Simulation summary

Crystal, Symmetry, Functional, Remark, Result
LaPdRuY, "F-43m, no. 216", PBEsol, doubtful, λ 0.377
ordered Ba0.5Ca0.5Zn0.5Mg0.5, "F-43m, no. 216", r2SCAN, doubtful, λ 0.706
IrSi5Ti2, "C222, no. 21", r2SCAN, -, λ 0.944; electron mean free path at 300 K 2.471 nm
CoAlSi, F-43m, r2SCAN, -, λ 0.737; electron mean free path at 300 K 4.577 nm